We ran r²SCAN on ordered ThTa0.5Nb0.5N3 in P2_1/c and found that its hole eff. mass (b direction) is 0.30 m_e, its hole effective mass at 2 degrees from the direction perpendicular to the ab plane is 0.55 m_e and its m* of holes at 2° from the a-axis is 0.67 m_e.